Compound; Symmetry; Functional; Magnetic moment [μB/atom]
Sr2MnZnO2Se2; Cm, no. 8; LDA+U; 0.00